We ran r2SCAN+rVV10 on Hg2WO4 (space group C2/c) and found that its ρ is 9.55 g/cm^3, its formation energy ΔEcp relative to the most competing phases is 12 meV per atom and its atomization energy per atom is 4.54 eV per atom. When rubidium hexafluoronickelate(IV) (space group Fm-3m, no. 225) is calculated with DFT-r2SCAN, the ρ is 3.84 g/cm^3, the formation energy ΔEcp relative to the most competing phases is -119 meV per atom and the atomization energy per atom is 3.77 eV per atom. We ran DFT-PBE on FeCoPt intermetallic (space group I4mm, no. 107) and found that its ρ is 13.15 g/cm^3, its formation energy ΔEcp relative to the most competing phases is 81 meV per atom, its atomization energy per atom is 5.23 eV per atom and its N(EF) is 0.84 per eV per atom. When B1 strontium telluride ((110) biaxial strain, ε = -1.2%) is calculated with DFT-PBEsol, the ρ is 5.036 g/cm^3, the mean nearest-neighbour (NN) spacing is 3.264 Å, the smallest first-neighbour distance of strontium is 3.264 Å, the largest Sr–ligand distance in the first coordination shell is 3.298 Å and the out-of-plane strain normal to (110) is 0.847 %. In experiments on unstrained SrTe (rock-salt, Fm-3m), the density is 4.83 g/cm³. When NaCaYCdF8 (space group I-4m2) is calculated with DFT-r2SCAN, the ρ is 4.38 g/cm^3, the formation energy ΔEcp relative to the most competing phases is 10 meV per atom and the atomization energy per atom is 4.96 eV per atom. When TcBe3 intermetallic (space group P6_3/mmc, no. 194) is calculated with DFT-r2SCAN, the ρ is 5.44 g/cm^3, the formation energy ΔEcp relative to the most competing phases is 127 meV per atom, the atomization energy per atom is 4.62 eV per atom and the N(EF) is 0.38 per eV per atom. We ran DFT-PBEsol on Pt (space group Fm-3m) (-2.4% uniaxial strain along [110]) and found that its ρ is 21.68 g/cm^3, its mean nearest-neighbour (NN) spacing is 2.704 Å, its smallest first-neighbour distance of platinum is 2.704 Å, its largest Pt–ligand distance in the first coordination shell is 2.790 Å and its average lateral strain is 0.905 %. As measured, unstrained Pt (cubic, Fm-3m) has a density of 21450 kg/m³ (293 K). We ran DFT-r2SCAN on the lithium beryllium aluminum oxide LiBe3AlO5 (space group P6_3mc, no. 186) and found that its ρ is 3.20 g/cm^3, its formation energy ΔEcp relative to the most competing phases is 19 meV per atom and its atomization energy per atom is 6.03 eV per atom. When trisodium phosphate (space group P-43n, no. 218) (NSP calculation) is calculated with DFT-r2SCAN, the ρ is 2.66 g/cm^3 and the atomization energy per atom is 4.57 eV per atom. In the lab, Na3PO4 (P-421c) shows a cohesive energy of 3550.7 kJ/mol (enthalpy of atomisation at 298 K). We ran DFT-r2SCAN on ScMg5Au4 (space group R-3m) (no spin) and found that its ρ is 8.55 g/cm^3, its atomization energy per atom is 3.23 eV per atom and its N(EF) is 0.37 per eV per atom. We ran r2SCAN+rVV10 on BeCN2 (space group Cmc2_1, no. 36) and found that its ρ is 1.88 g/cm^3, its formation energy ΔEcp relative to the most competing phases is 150 meV per atom and its atomization energy per atom is 5.79 eV per atom. We ran DFT-r2SCAN on Nb2MoAu intermetallic (space group Ama2, no. 40) and found that its ρ is 11.63 g/cm^3, its atomization energy per atom is 5.51 eV per atom and its N(EF) is 1.31 per eV per atom. When Mg2SiS4 (space group Fd-3m, no. 227) is calculated with r2SCAN+rVV10, the ρ is 2.61 g/cm^3, the formation energy ΔEcp relative to the most competing phases is 130 meV per atom and the atomization energy per atom is 4.17 eV per atom. We ran DFT-PBE on Hf3Ir2Pt13Sn2 (space group P4mm) and found that its ρ is 18.66 g/cm^3, its formation energy ΔEcp relative to the most competing phases is 29 meV per atom, its atomization energy per atom is 6.36 eV per atom and its N(EF) is 0.37 per eV per atom. We ran r2SCAN+rVV10 on the potassium gold bromide KAuBr3 (space group C2/m, no. 12) and found that its ρ is 5.04 g/cm^3, its formation energy ΔEcp relative to the most competing phases is 11 meV per atom and its atomization energy per atom is 2.76 eV per atom. We ran DFT-r2SCAN on Rh2CoGa intermetallic (space group Fm-3m, no. 225) and found that its ρ is 10.60 g/cm^3, its formation energy ΔEcp relative to the most competing phases is 17 meV per atom and its atomization energy per atom is 4.98 eV per atom. When LaSiBr (space group P-3m1, no. 164) is calculated with optB86b-vdW, the ρ is 4.99 g/cm^3, the formation energy ΔEcp relative to the most competing phases is -4 meV per atom and the N(EF) is 0.31 per eV per atom. When the nickel manganese sulfide NiMnS2 (space group R-3m, no. 166) is calculated with DFT-r2SCAN, the ρ is 4.77 g/cm^3 and the atomization energy per atom is 4.21 eV per atom. We ran optB86b-vdW on RbSbO3 (space group R-3, no. 148) and found that its ρ is 5.06 g/cm^3. We ran DFT-r2SCAN on rubidium niobate (space group P6_3/mmc, no. 194) and found that its ρ is 5.05 g/cm^3, its formation energy ΔEcp relative to the most competing phases is 88 meV per atom and its atomization energy per atom is 5.78 eV per atom. We ran DFT-r2SCAN on the nickel aluminum selenide Ni5AlSe (space group P4/mmm, no. 123) and found that its ρ is 7.87 g/cm^3, its formation energy ΔEcp relative to the most competing phases is 90 meV per atom, its atomization energy per atom is 4.48 eV per atom and its N(EF) is 0.63 per eV per atom. When HoPdSb (space group P63mc) is calculated with DFT-PBE, the ρ is 9.67 g/cm^3 and the N(EF) is 0.12 per eV per atom. We ran DFT-r2SCAN on Rb2PH2 (space group Cm, no. 8) and found that its ρ is 2.51 g/cm^3 and its atomization energy per atom is 2.26 eV per atom. When the calcium magnesium gold phosphide Ca2MgAu3P3 (space group P6_3/mmc, no. 194) is calculated with DFT-r2SCAN, the ρ is 7.37 g/cm^3, the formation energy ΔEcp relative to the most competing phases is 53 meV per atom, the atomization energy per atom is 3.72 eV per atom and the N(EF) is 0.07 per eV per atom.